ScMgCo in Cmcm by r²SCAN => 400–700 nm absorption cross section per volume of a sphere in water in the small-particle limit 17 μm²/μm³, 700–1350 nm absorption cross section per volume of a sphere in water in the small-particle limit 4.7 μm²/μm³
Cd2SSe in I-42d by LDA => lowest zone-centre optic mode frequency (negative when imaginary) 45.11 cm^-1
Mo₃Tc₂Si₃ in Fmmm by r²SCAN => density 8.51 g/cm³, E_hull (compound itself excluded from the hull) 27 meV atom⁻¹, cohesive energy E_c 5.83 eV per atom, D(E_F) 0.74 per eV per atom
La₃Co₂NbO₉ in P2₁/c, temperature: 300 by r2SCAN+U => four-phonon contribution to the total scattering rate of heat-carrying phonons at 300 K (BTE, r2SCAN+U) 4.0 %, Λ_50 (r2SCAN+U phonon BTE, 300 K) 26.7 nm
CsLiGeP2 in C2/m by r2SCAN+rVV10 => normalized first moment of the occupied P 3p projected density of states about the VBM -2.47 eV
Y₂ScAuO in P4/mmm by r²SCAN => wavelength at the reflectance minimum 630 nm, reflectivity at the dip 48 %
LaYbZn₂ in Fm3̄m by r²SCAN => 5d-projected local density of states at the Fermi level per eV per lanthanum atom 1.00, 4f-projected local density of states at the Fermi level per eV per lanthanum atom 0.13, 5d-projected local density of states at the Fermi level per eV per ytterbium atom 0.57, 4f-projected local density of states at the Fermi level per eV per ytterbium atom 0.88, 3d-projected local density of states at the Fermi level per eV per zinc atom 0.009
K₀.₅Ag₀.₅Ta₀.₂₅Nb₀.₇₅O₃/KNb₀.₂₅Ta₀.₇₅O₃ heterojunction grown on NaTaO₃(001) by a dielectric-dependent hybrid + spin-orbit coupling (remark: this method failed a lab check: barrier for electrons) => conduction band step from K0.5Ag0.5Ta0.25Nb0.75O3 to KNb0.25Ta0.75O3 0.232 eV